First-principles data

compound  symmetry  case  functional  remark  result
Dy2O3  P-3m1  O-site Cl (Cl_O), 1a site (0, 0, 0), most favorable growth conditions for the defect  r2SCAN with HSE06 band edges  -  formation energy with Fermi level at valence band top (charge +1) -2.73 eV
ordered Hg0.5Cd0.5O  R-3m  interstitial Cd (Cd_i), chemical potentials set by the host's decomposition products  r2SCAN with HSE06 band edges  further charges may be stable  formation energy with Fermi level at valence band top (charge +1) 2.51 eV
GaInCu2Te2Se2  C2  In-site vacancy (V_In), optimal growth conditions for forming the defect  r2SCAN+rVV10 with HSE06 band edges  -  formation energy with Fermi level at valence band top (charge +1) 2.55 eV; formation energy with Fermi level at valence band top (charge 0) 2.13 eV; formation energy with Fermi level at valence band top (charge -1) 2.16 eV; formation energy with Fermi level at valence band top (charge -2) 2.46 eV; formation energy with Fermi level at valence band top (charge -3) 3.11 eV
ordered W0.5Mo0.5S2  Amm2  Mo-site vacancy (V_Mo), optimal growth conditions for forming the defect  r2SCAN+rVV10 with HSE06 band edges  further charges may be stable  formation energy with Fermi level at valence band top (charge +2) 5.01 eV; formation energy with Fermi level at valence band top (charge +1) 4.31 eV; formation energy with Fermi level at valence band top (charge 0) 4.13 eV; formation energy with Fermi level at valence band top (charge -1) 4.58 eV; formation energy with Fermi level at valence band top (charge -2) 5.44 eV; formation energy with Fermi level at valence band top (charge -3) 6.84 eV
SbPO4  P21/m  interstitial H, in the growth that favours it most  r2SCAN+rVV10 with HSE06 band edges  -  formation energy with Fermi level at valence band top (charge +1) -1.34 eV; formation energy with Fermi level at valence band top (charge 0) 2.92 eV; formation energy with Fermi level at valence band top (charge -1) 5.28 eV
GaCuSeS  I2_12_12_1  Se-site vacancy (V_Se), optimal growth conditions for forming the defect  r2SCAN with HSE06 band edges  -  formation energy with Fermi level at valence band top (charge +2) 1.37 eV; formation energy with Fermi level at valence band top (charge +1) 2.46 eV; formation energy with Fermi level at valence band top (charge 0) 1.76 eV; formation energy with Fermi level at valence band top (charge -1) 3.25 eV; formation energy with Fermi level at valence band top (charge -2) 4.50 eV
CsTa3O12Se2  P-3m1  O-site F (F_O), Wyckoff position 6i (0.17, 0.83, 0.39), at the chemical potential limit that most favours the defect  r2SCAN with HSE06 band edges  -  formation energy with Fermi level at valence band top (charge +1) -2.35 eV; formation energy with Fermi level at valence band top (charge 0) 1.78 eV
Ga7AlP8  F-43m  P vacancy, site 16e at 0.88 0.88 0.88, in the growth that favours it most  r2SCAN with HSE06 band edges  further charges may be stable  formation energy with Fermi level at valence band top (charge -3) 7.60 eV